First-principles data

[DFT-r2SCAN] VTi₂AlO₆ [R3, no. 146]: unit cell volume (hexagonal axes, Z = 3) = 296.7 Å³
[DFT-r2SCAN] SnSi₅ [P3m1, no. 156]: unit cell volume = 133.9 Å³, number of atoms in the cell = 6, volume per atom = 22.31 Å³